Simulation summary

Crystal, Symmetry, Functional, Result
rhombohedral ordered Cs₀.₅Li₀.₅LuSe₂, R-3m, r2SCAN+rVV10, "cell volume V (hexagonal axes, 24 atoms) 625.2 Å³"
cadmium germanium diphosphide chalcopyrite, -, HSE06, unit cell volume (Z = 4) 359.3 Å³; volume per atom 22.46 Å³
Y6Cu6TeSe2, P-62m, r²SCAN, conventional cell volume 330.2 Å³; number of formula units Z 1
rocksalt caesium iodide, -, LDA, unit cell volume (8 atoms) 416.6 Å³